Simulation summary

Task: estimate the r²SCAN result for MoCo2Pt (I4/mmm, #139) (remark: another spin order may be lower).
Answer: total magnetic moment 1.77 μB/formula unit